Simulation summary

Formula, Space group, Functional, Remark, Result
Al2 Cd1 Ge1 N4, "I-42m, no. 121", r²SCAN, -, net magnetic moment 0.00 μB/formula unit
F4 Hg2 O3 S1, "P21, no. 4", HSE06+D3, -, magnetic moment per formula unit 0.00 μB
Al2 Ga1 N3, "Cmc21, no. 36", HSE06, -, total spin moment 0.00 μB/formula unit
B1 Co2, "I4/mcm, no. 140", r²SCAN, -, total magnetization 2.7 μB per formula unit
C2 O4 Rb2, "Pbam, no. 55", r2SCAN+rVV10, -, net moment per formula unit 0.00 μB
Ag3 Mo2 O8, "R-3m, no. 166", r²SCAN, the magnetic order is undecided, net magnetic moment 0.98 μB/formula unit
La1 O6 Os1 Sr2, "Pc, no. 7", r²SCAN, -, total magnetic moment 0.00 μB per formula unit
Ba2 Bi1 O6 Os1, "R-3, no. 148", TASK, other calculations of this phase find no net moment, magnetic moment per formula unit 3.00 μB